Calculated properties

At the r2SCAN level, MgAlO(PO₄) in P2₁/c shows a C11 of 179 GPa, a C12 of 54.2 GPa, a C13 of 67.3 GPa, a C22 of 164 GPa, a C23 of 47.0 GPa and a C33 of 140 GPa.
At the r2SCAN+rVV10 level, Cu₃TaTe₂Se₂ in Cmm2 shows a C44 of 23.7 GPa, a C55 of 22.1 GPa and a C66 of 27.6 GPa.
At the r2SCAN level, HfNiZn₁₁ in C2/m shows a C46 of -0.8 GPa.
According to r2SCAN, Sr₃Al₂O₅Cl₂ in P2₁2₁2₁ has a C11 of 143 GPa, a C12 of 56.4 GPa, a C13 of 60.4 GPa, a C22 of 142 GPa, a C23 of 58.9 GPa and a C33 of 141 GPa.
At the r2SCAN level, Y4RuCu2In in R-3m shows a C11 of 118 GPa, a C12 of 70.7 GPa, a C13 of 48.7 GPa, a C33 of 146 GPa, a C44 of 35.9 GPa and a C14 of 0.0 GPa.
According to r2SCAN, InCrS₂ in Cm has a C11 of 25.1 GPa, a C12 of 8.8 GPa, a C13 of 10.4 GPa, a C22 of 103 GPa, a C23 of 22.7 GPa and a C33 of 85.4 GPa.
According to r2SCAN, Cu2VO3(AsO4) in Cm has a C11 of 36.9 GPa, a C12 of 36.1 GPa, a C13 of 55.9 GPa, a C22 of 200 GPa, a C23 of 103 GPa and a C33 of 179 GPa.
At the r2SCAN level, Ba₈MgIn₂ in C2/m shows a C44 of 10.5 GPa, a C55 of 4.7 GPa, a C66 of 10.7 GPa, a C15 of -1.6 GPa, a C25 of -0.2 GPa and a C35 of -0.5 GPa.
At the r2SCAN+rVV10 level, C₁₁H₄O₃S₂ in P2₁ shows a C44 of 11.5 GPa, a C55 of 6.4 GPa, a C66 of 7.6 GPa, a C15 of -1.3 GPa, a C25 of -2.5 GPa and a C35 of -4.0 GPa.
At the r2SCAN+rVV10 level, TlIn5Se7 in P21/m shows a C46 of 0.7 GPa.
According to r2SCAN+rVV10, ScInS₃ in Cmc2₁ has a C11 of 105 GPa, a C12 of 19.8 GPa, a C13 of 36.5 GPa, a C22 of 42.6 GPa, a C23 of 15.1 GPa and a C33 of 121 GPa.
At the r2SCAN level, CuSc₆Se₅ in C2/m shows a C46 of 13.8 GPa.
At the r2SCAN level, ZrNb₄Mo in C2/m shows a C44 of 14.1 GPa, a C55 of 35.6 GPa, a C66 of 67.6 GPa, a C15 of -6.8 GPa, a C25 of -25.3 GPa and a C35 of 19.1 GPa.
At the r2SCAN level, Mg₂Pd₂Ga₃ in C2/m shows a C44 of 63.3 GPa, a C55 of 46.8 GPa, a C66 of 31.0 GPa, a C15 of -0.2 GPa, a C25 of -1.0 GPa and a C35 of 30.0 GPa.
At the r2SCAN level, K₃La(AsO₄)₂ in P2₁ shows a C46 of -0.3 GPa.
According to r2SCAN+rVV10, Cs₂MoO₂S₂ in P2₁/c has a C11 of 38.1 GPa, a C12 of 9.8 GPa, a C13 of 9.8 GPa, a C22 of 37.7 GPa, a C23 of 11.0 GPa and a C33 of 29.1 GPa.
According to r2SCAN, Ba₃Ag₂Al₄ in C2/m has a C44 of 20.1 GPa, a C55 of 7.0 GPa, a C66 of 20.1 GPa, a C15 of 5.9 GPa, a C25 of 4.2 GPa and a C35 of -6.0 GPa.
At the r2SCAN level, Mg₅Al₂ in Ibam shows a C11 of 84.3 GPa, a C12 of 31.5 GPa, a C13 of 35.1 GPa, a C22 of 77.7 GPa, a C23 of 30.4 GPa and a C33 of 77.2 GPa.
At the r2SCAN level, AgSbSO₂F₆ in P2₁/c shows a C11 of 38.4 GPa, a C12 of 6.7 GPa, a C13 of 9.7 GPa, a C22 of 32.4 GPa, a C23 of 15.7 GPa and a C33 of 41.5 GPa.
According to r2SCAN, Tb₃Ni₁₃B₂ in P6/mmm has a C11 of 276 GPa, a C12 of 111 GPa, a C13 of 111 GPa, a C33 of 320 GPa and a C44 of 76.4 GPa.
At the r2SCAN level, Bi3ScTi3O12 in Pc shows a C11 of 133 GPa, a C12 of 80.5 GPa, a C13 of 59.9 GPa, a C22 of 246 GPa, a C23 of 50.3 GPa and a C33 of 189 GPa.
At the r2SCAN+rVV10 level, AgInSiSe4 in I-4 shows a C16 of 1.9 GPa.
At the r2SCAN level, La2Mg3Pd2Al in Cm shows a C11 of 107 GPa, a C12 of 44.9 GPa, a C13 of 36.2 GPa, a C22 of 93.2 GPa, a C23 of 55.3 GPa and a C33 of 83.5 GPa.
At the r2SCAN level, Pt₆Si₅ in P2₁/m shows a C46 of 8.6 GPa.